Calculated properties

* orthorhombic CrNi2Rh (space group #25): r²SCAN bare plasma frequency ωpl 3.88 eV, square root of the mean-square Fermi velocity 2.61 ×10⁵ m/s, ρ·λ 9.31 ×10⁻¹⁶ Ω m², lowest plasma frequency ωp 2.70 eV, highest plasma frequency ωp in any direction 4.76 eV, ρλ product along the best axis 6.79 ×10⁻¹⁶ Ω m²
* orthorhombic IrO4Pt (space group #65): r²SCAN atomization energy per atom with SOC 4.61 eV/atom
* tetragonal As2BaCu2 (space group #129): r²SCAN unscreened intraband plasma energy 4.35 eV, minimum unscreened ħω_p over polarizations 2.29 eV, lowest plasmon excitation energy 12.91 eV, absorptance averaged over the solar spectrum in the opaque limit 51 %, daylight transmittance of a 10 nm film 55 %, width of the hyperbolic region 0.11 eV
* CuAuAl2Te4 (space group I-4), temperature: 300, bands: hse06, carriers: electrons, doping: 19: perturbation theory (r2SCAN) electronic dielectric constant supplied to AMSET 9.4
* cubic AsFeTa (space group #216): r²SCAN volume 15 Å³ per atom
* rhombohedral Ag3Te3Y (space group #148), (2-1-16) slab, outermost layer Ag2Te2, subsurface AgTe, from the bulk band edges: r2SCAN+rVV10 CBM depth below vacuum 3.7 eV
* monoclinic B6F2O11Sr3 (space group #4), negative charge carriers (e⁻): r2SCAN + spin-orbit coupling thermoelectric power (TEP) at 900 K with doping of 1e+18 per cubic centimetre -576 μV K⁻¹, thermoelectric power (TEP) at 900 K with doping of 1e+19 per cubic centimetre -378 μV K⁻¹, thermoelectric power (TEP) at 900 K with doping of 1e+20 per cubic centimetre -191 μV K⁻¹
* MgCd2Se3 (space group Cmc21): HSE06 magnetization M 0.0 μB per atom
* tetragonal FeIr9Ta2 (space group #123): r²SCAN d ln μ/d ln V of the magnetic moment μ 0.67, B 332 GPa
* rhombohedral NdSe2Tl (space group #166): r2SCAN+rVV10 (remark: 4f levels left out) E_above_hull 0.0 meV atom⁻¹, volumetric mass density 6.92 g/cm3, heat of formation with spin-orbit effects included -1.551 eV/atom
* tetragonal BaFeLaO4 (space group #107), (101) slab: r2SCAN+U surface energy γ 1.0 J/m²
* tetragonal Ni4P3Sr (space group #123): r²SCAN Im ε_inter at ħω = 3 eV 6.0, Im ε_inter at ħω = 5 eV 8.1